Computed values

CAM-B3LYP gives a neutral missing copper atom (VCu) in CuGaW₂O₈ (No. 15) (48-atom cell) a calculated max. energy gap near EF of 1.450 eV, a calculated E_gap (HOMO-LUMO) of 0.000 eV, a total spin moment ms of the cell of 1 μ_B and a max. atomic spin moment ms of 0.448 μ_B. r2SCAN meta-GGA gives Ba₂ZrNbO₆ (No. 225) (at 4 GPa) a density of electronic states g(E) within roughly 0.2 eV on either side of the Fermi level of 0.213 states/eV per atom. r2SCAN meta-GGA gives PdAg₂F (No. 123) a CIELAB lightness of 72, a color coordinate a* of -3, a CIELAB b* of 7 and a chroma (C*ab) of 7. r2SCAN+rVV10 with HSE06 band edges predicts that Pm-3m PdCu3(100) on Pnnm FeP2(101) (remark: this method failed a lab check: a barrier's change between two metals on one substrate) has an n-type Schottky barrier height of 0.88 eV and a p-type Schottky barrier height of 0.73 eV.